Computed values

Within r2SCAN meta-GGA, RuRh₅Ga₆ (space group Immm) is found to have an electrons per atom (filled shells, Ru 4d) of 7.6, a band centre from the Fermi level (filled shells, Ru 4d) of -2.59 eV, an electrons per atom (filled shells, Rh 4d) of 8.4, a band centre from the Fermi level (filled shells, Rh 4d) of -3.12 eV, an electrons per atom (filled shells, Ga 4s) of 1.0 and a band centre from the Fermi level (filled shells, Ga 4s) of -8.16 eV.